First-principles data

We ran N12-SX on BiSbSe₃ (space group Cm, no. 8) (remark: doubtful: it includes the strain energy of another functional's geometry) and found that its energy of mixing from Bi2Se3 and Sb2Se3 in the P-3m1 structure is -2.747 meV/atom.